First-principles data

Zn3BeS4 (I-42m) by r²SCAN => cell volume 290.9 Å³, number of atoms in the cell 16
Ga2RhMg (Cmcm) by r²SCAN => cell volume 252.5 Å³, number of atoms in the cell 16
LiBr3·2H2O (P1) by r2SCAN+rVV10 => cell volume 159.0 Å³, number of formula units Z 1
Zr3Au2Cd (P4/mmm) by r²SCAN => cell volume 120.5 Å³, number of atoms in the cell 6
Al3Ag2Ba2 (C2/m) by r²SCAN => cell volume (Z = 2) 404.3 Å³
In2Zn2Zr3Hf (I4mm) by PET-OMAD-S (machine-learned potential) => cell volume 310.1 Å³, number of formula units Z 2, volume per atom 19.38 Å³
Al2VO6H3 (Pnma) by r2SCAN+U+rVV10 => cell volume 371.5 Å³, number of formula units Z 4
TaAs4O8F (P4mm) by HSE => cell volume 255.8 Å³, number of atoms in the cell 14
Sr6S5Se (C2/m) by GGA-PBEsol (remark: doubtful) => cell volume (Z = 2) 650.7 Å³
BaPbTiSnO6 (F-43m) by MS2 => cell volume 522.5 Å³, number of atoms in the cell 40
PtZrLi (Cmcm) by r²SCAN => cell volume (Z = 4) 207.7 Å³, volume per atom 17.31 Å³
GaBa4O (P21/m) by r²SCAN => cell volume (12 atoms) 498.2 Å³
GaAlAs2 (P3m1) by SevenNet-l3i5+D3(BJ) (machine-learned potential) => cell volume 91.46 Å³, number of formula units Z 1
Hg3Cs2Ge2S8 (P-1) by r2SCAN+rVV10 => cell volume 416.4 Å³, number of atoms in the cell 15
In2Mg2BaN4 (C2/m) by r²SCAN => cell volume 834.8 Å³, number of atoms in the cell 54, volume per atom 15.46 Å³
cubic BaSi2 by HISS => cell volume (12 atoms) 300.7 Å³, volume per atom 25.06 Å³